DFT results

compound & symmetry & functional & result \\
\hline
Al$_{4}$InN$_{2}$P$_{3}$ & Cm & r²SCAN & unit cell volume (Z = 2) 344.2 Å³; volume per atom 17.21 Å³ \\
RaAgSF & P4/nmm & SCAN & unit cell volume 177.0 Å³; number of atoms in the cell 8 \\
Zn$_{3}$IrU$_{2}$ & R$\bar{3}$m & r²SCAN & unit cell volume (hexagonal axes, Z = 3) 319.7 Å³ \\
Cu$_{2}$CaSr$_{2}$TlO$_{7}$ & P4/mmm & r2SCAN+rVV10 & unit cell volume (Z = 1) 167.2 Å³ \\
RbCsHCl & R3m & vdW-DF3-opt1 & unit cell volume (hexagonal axes) 391.0 Å³; number of atoms in the cell 12; volume per atom 32.58 Å³ \\
Zn$_{4}$HfSc$_{3}$ & P4/mmm & HSE06 & unit cell volume 149.0 Å³; number of formula units Z 1 \\
ReMo$_{3}$Eu$_{2}$ & P6$_{3}$/mmc & PBE+U & unit cell volume (Z = 2) 243.2 Å³; volume per atom 20.27 Å³ \\
Ru$_{3}$Ta$_{2}$Mg & P$\bar{3}$m1 & r²SCAN & unit cell volume 91.56 Å³; number of formula units Z 1; volume per atom 15.26 Å³ \\
calcium fluoride phosphate & P6$_{3}$/m & HSEsol & unit cell volume (Z = 2) 510.7 Å³; volume per atom 12.16 Å³ \\
NbLi$_{2}$SbO$_{6}$ & R3 & SevenNet-l3i5 (machine-learned potential) & unit cell volume (hexagonal axes, Z = 3) 353.0 Å³; volume per atom 11.77 Å³ \\
Ni$_{2}$La$_{2}$GeSi & P$\bar{6}$m2 & PET-OMat-S (machine-learned potential) & unit cell volume 125.6 Å³; number of formula units Z 1 \\
Sn$_{2}$Ba$_{3}$O$_{7}$ & Cmmm & r²SCAN & unit cell volume (24 atoms) 378.0 Å³ \\